Simulation summary

Compound  Symmetry  Functional  Result
trigonal Rb3Sb2Br9  #164  r2SCAN with spin–orbit coupling  undoped conductivity σ divided by scattering time τ at 900 K 8.3e-05 ×10¹⁸ per Ω m s
tetragonal Zr2Cd  #139  DFT-r2SCAN  bulk modulus 85 GPa